Computed values

[r2SCAN] FeKP (P4/nmm), treated as non-magnetic: density ρ = 2.78 g/cc, atomization energy per atom = 3.34 eV per atom, electronic DOS g(E_F) = 0.52 per eV per atom
[r2SCAN] SmHg2 (P6/mmm) (remark: 4f moments left out; the magnetic order is undecided): max. atomic moment = 0.12 μ_B, spontaneous magnetization = 0.03 T, absolute DOS spin polarization at E_F = 24 %, lowest energy among non-FM spin configurations, referenced to FM = 4 meV per magnetic atom